Ca2Pd3InGa4 in P-4m2 was studied in r2SCAN, where its energy above hull equals 53 meV/atom, its cohesive energy equals 3.68 eV/atom, its states at Fermi level equals 0.46 per eV per atom, its unenhanced Sommerfeld coefficient equals 10.9 mJ/(mol K²) and its density equals 6.69 g/cm³.